1. Sr5SnNb36O96 (Pm): r²SCAN conventional cell volume (Z = 1) 1804 Å³
2. Ti2NbSi6 (P6222): r²SCAN unit-cell volume (27 atoms) 382.9 Å³
3. L12 Pd3Ti: optB88-vdW unit cell volume 60.71 Å³, number of atoms in the cell 4, volume per atom 15.18 Å³
4. chromatite (CrCaO4): PET-OMat-S (machine-learned potential) unit-cell volume 340.2 Å³, number of formula units Z 4, volume per atom 14.18 Å³
5. tetragonal Al2InLuAs4 (P4/mmm, tetragonal): PBEsol volume of the conventional unit cell (Z = 1) 164.6 Å³, volume per atom 20.58 Å³
6. rhombohedral NbNaS3 (R-3, rhombohedral): PBEsol cell volume (hexagonal axes, 30 atoms) 663.7 Å³
7. monoclinic La6Sb2Te3Se (C2/m, monoclinic): r2SCAN+rVV10 unit cell volume 796.3 Å³, number of formula units Z 2, volume per atom 33.18 Å³
8. triclinic Mo2W2Nb3 (P-1, triclinic): r²SCAN cell volume (Z = 1) 116.1 Å³, volume per atom 16.58 Å³
9. orthorhombic Fe2LaPN (Cmcm, orthorhombic): r2SCAN+rVV10 volume of the conventional unit cell (Z = 4) 265.5 Å³
10. ilmenite-type SnMgO3 (R-3, rhombohedral): PET-MAD-S 1.6 (machine-learned potential) cell volume V (hexagonal axes, Z = 6) 338.9 Å³
11. CoPt6Al (P4/mmm): r²SCAN cell volume V 117.0 Å³, number of formula units Z 1
12. GaAl4P4As (R3m): GFN1-xTB (tight binding) unit cell volume (hexagonal axes, 30 atoms) 649.0 Å³
13. monoclinic TcIn7Ag8Te8Se8 (C2, monoclinic): HSEsol volume of the conventional unit cell (Z = 2) 1880 Å³
14. monoclinic Pd3BaSb2 (C2/m, monoclinic): r2SCAN+rVV10 cell volume V (Z = 6) 826.6 Å³
15. hexagonal Be2Na2AsP (P-6m2, hexagonal): r²SCAN unit cell volume 107.2 Å³, number of formula units Z 1, volume per atom 17.86 Å³
16. trigonal Sc2Ge2S5 (P-3m1, trigonal): rev-vdW-DF2 unit cell volume 186.0 Å³, number of formula units Z 1
17. monoclinic FeNa2F5 (C2/c, monoclinic): r2SCAN+U volume of the conventional unit cell (32 atoms) 424.6 Å³
18. monoclinic In5As3Se3 (Cm, monoclinic): r2SCAN+rVV10 conventional cell volume 630.1 Å³, number of atoms in the cell 22, volume per atom 28.64 Å³
19. Sc3CuO (Pm-3m): PBEsol volume of the unit cell (Z = 1) 78.60 Å³
20. rhombohedral Be17Ti2 (R-3m, rhombohedral): r²SCAN volume of the conventional unit cell (hexagonal axes) 499.3 Å³, number of atoms in the cell 57
21. tetragonal ZrAl2PbO6 (P4/mmm, tetragonal): PBEsol volume of the conventional unit cell 101.9 Å³, number of formula units Z 1
22. tetragonal BeMgS2 (I-42d, tetragonal): HSE06 unit cell volume (Z = 4) 289.0 Å³
23. orthorhombic SnPaRbS4 (Imma, orthorhombic): r2SCAN+rVV10 conventional cell volume (28 atoms) 829.1 Å³
24. orthorhombic ordered GaP0.5As0.5 (Pmn21, orthorhombic): GFN1-xTB (tight binding) cell volume 185.6 Å³, number of atoms in the cell 8
25. Zr6Rh7Al16 (Fm-3m): r²SCAN volume of the unit cell (116 atoms) 1849 Å³
26. orthorhombic TaHfSi (Ima2, orthorhombic): r²SCAN unit cell volume 205.5 Å³, number of atoms in the cell 12
27. Pt3SeS5 (R3): rev-vdW-DF2 volume of the unit cell (hexagonal axes, Z = 3) 502.4 Å³
28. orthorhombic InSr2SbS6 (Pmm2, orthorhombic): PET-OMat-S (machine-learned potential) volume of the conventional unit cell 272.5 Å³, number of formula units Z 1
29. orthorhombic CdP2 (Pna21, orthorhombic): r²SCAN unit cell volume (12 atoms) 280.7 Å³
30. orthorhombic In4AlP4Bi (Imm2, orthorhombic): LDA unit cell volume 515.9 Å³, number of formula units Z 2, volume per atom 25.79 Å³
31. In2AuSb3 (Imm2): r²SCAN conventional cell volume 396.7 Å³, number of atoms in the cell 12
32. rhombohedral BiAgTe2 (R3m, rhombohedral): LDA unit cell volume (hexagonal axes) 418.2 Å³, number of atoms in the cell 12